{"formula": "CsAsF4", "sg": "C2", "xc": "r²SCAN", "average high-frequency dielectric constant": 2.124, "zero-frequency electronic refractive index (directional average)": 1.457}
{"formula": "monoclinic ZnAl2SeS3", "sg": "Cm", "xc": "GGA-PBEsol", "average high-frequency dielectric constant": 5.730, "zero-frequency electronic refractive index (directional average)": 2.394}
{"formula": "AgZn2AlSO3", "sg": "Cm", "xc": "r2SCAN+D4", "average high-frequency dielectric constant": 4.758, "zero-frequency electronic refractive index (directional average)": 2.181}
{"formula": "orthorhombic Cs2HgFBr3", "sg": "Immm", "xc": "r²SCAN", "average high-frequency dielectric constant": 3.286, "zero-frequency electronic refractive index (directional average)": 1.813}
{"formula": "cubic Ba2MgSeO6", "sg": "Fm-3m", "xc": "GGA-PBEsol", "remark": "doubtful", "average high-frequency dielectric constant": 4.564, "zero-frequency electronic refractive index (directional average)": 2.136}
{"formula": "monoclinic Sr3WO6", "sg": "C2/m", "xc": "GGA-PBEsol", "average high-frequency dielectric constant": 4.298, "zero-frequency electronic refractive index (directional average)": 2.073}
{"formula": "hexagonal BiTeF", "sg": "P63mc", "case": "biaxial ε_∥ = -1%, (0001) plane", "xc": "SOGGA", "average high-frequency dielectric constant": 9.375, "zero-frequency electronic refractive index (directional average)": 3.062}
{"formula": "CdHe2TiF6", "sg": "Fm-3m", "xc": "DFT-LDA", "average high-frequency dielectric constant": 2.480, "zero-frequency electronic refractive index (directional average)": 1.575, "birefringence (n_e − n_o)": 0.000}
{"formula": "tetragonal Ca3In2O6", "sg": "I4/mmm", "xc": "DFT-LDA", "average high-frequency dielectric constant": 4.344, "zero-frequency electronic refractive index (directional average)": 2.084, "birefringence (n_e − n_o)": -0.069}
{"formula": "monoclinic Cs5HBr2F2", "sg": "C2/m", "xc": "GGA-PBEsol", "average high-frequency dielectric constant": 2.745, "zero-frequency electronic refractive index (directional average)": 1.657}
{"formula": "monoclinic Rb4PdPtSe4", "sg": "C2/m", "xc": "HLE16", "average high-frequency dielectric constant": 5.154, "zero-frequency electronic refractive index (directional average)": 2.270}
{"formula": "double perovskite Ba2MgUO6", "case": "biaxial ε_∥ = +3%, (111) plane", "xc": "PBEsol+D4", "average high-frequency dielectric constant": 4.362, "zero-frequency electronic refractive index (directional average)": 2.088, "birefringence (n_e − n_o)": -0.011}